| Formula | Symmetry | Functional | Remark | Result |
|---|---|---|---|---|
| lithium trihydrogen selenite | No. 7 | DFT-HSE06 | - | cell volume V 275.3 Å³; number of formula units Z 2; volume per atom 11.47 Å³ |
| B2 RuTi | No. 221 | DFT-r2SCAN | - | cell volume V (2 atoms) 28.92 Å³ |
| Ag$_8$S$_6$Si | No. 33 | DFT-PBEsol | it relaxed far from the starting structure | cell volume V 1133 Å³; number of formula units Z 4; volume per atom 18.88 Å³ |
| CO$_2$W$_2$ | No. 194 | DFT-r2SCAN | - | cell volume V 113.8 Å³; number of formula units Z 2 |
| hexagonal delafossite CuO$_2$Sc | - | DFT-PBE | - | cell volume V (Z = 2) 104.2 Å³ |
| Al$_3$CN$_2$Ti$_6$ | No. 8 | DFT-r2SCAN | - | cell volume V 319.8 Å³; number of atoms in the cell 24 |
| monoclinic LaTaO4 | P21/c | DFT-r2SCAN | - | cell volume V (Z = 4) 327.8 Å³; volume per atom 13.66 Å³ |
| Pt$_2$Ta | No. 139 | SCAN | - | cell volume V 94.34 Å³; number of atoms in the cell 6 |
| Pb$_2$Se$_3$Sn$_2$Te$_3$ | No. 8 | DFT (LDA) | - | cell volume V 559.9 Å³; number of formula units Z 2 |
| CuHfRhSn | No. 216 | DFT-HSE06 | - | cell volume V (Z = 4) 264.0 Å³ |
| Co$_2$P$_2$Zr | No. 139 | DFT-PBEsol | - | cell volume V 124.3 Å³; number of atoms in the cell 10 |
| Co$_3$CuNi$_2$Te$_2$ | No. 156 | DFT-r2SCAN | - | cell volume V 135.3 Å³; number of formula units Z 1; volume per atom 16.91 Å³ |
| Co₃ErNi₂ | P6/mmm | DFT-r2SCAN | - | cell volume V 80.34 Å³; number of atoms in the cell 6; volume per atom 13.39 Å³ |
| rhodium dihydride | No. 186 | DFT-r2SCAN | - | cell volume V (Z = 2) 41.28 Å³ |
| PbSe$_3$ | No. 62 | r2SCAN+rVV10 | - | cell volume V 455.4 Å³; number of atoms in the cell 16; volume per atom 28.46 Å³ |
| C$_{12}$H$_{16}$ClN | No. 4 | r2SCAN+rVV10 | - | cell volume V (Z = 2) 591.6 Å³ |